Compound, Symmetry, Functional, Result
COSe, "R3m, no. 160", DFT (LDA), "conventional cell volume (hexagonal axes, 9 atoms) 178.3 Å³; volume per atom 19.81 Å³"
Sr₂VN₃, "C2/c, no. 15", DFT (r2SCAN), volume of the conventional unit cell 770.0 Å³; number of formula units Z 8; volume per atom 16.04 Å³
V₂PAsS₆, "Cm, no. 8", PBE+D3(BJ), unit cell volume 387.2 Å³; number of formula units Z 2
SrCaTiSnO₆, "I4̄, no. 82", DFT-PBE, cell volume V (Z = 2) 252.0 Å³
ScIn₂AlN₄, "Cmmm, no. 65", DFT (r2SCAN), unit-cell volume 181.8 Å³; number of formula units Z 2
MnNbCl₆, "P2/m, no. 10", r2SCAN+U+rVV10, conventional cell volume (Z = 2) 390.9 Å³
Rh₇Cd, "Fm3̄m, no. 225", N12, unit cell volume (32 atoms) 456.4 Å³
GeTiO₄, "Cmmm, no. 65", MACE-MPA-0 (machine-learned potential), volume of the unit cell 122.5 Å³; number of atoms in the cell 12